C13H14ClN5 in P-1 by r²SCAN+rVV10 shifted to the HSE06 gap -> refractive index at 589 nm in a direction 26° from the b axis 1.57, n (λ = 589 nm, E at 20° to a) 1.87, RI at 589 nm (34° from the c axis) 2.11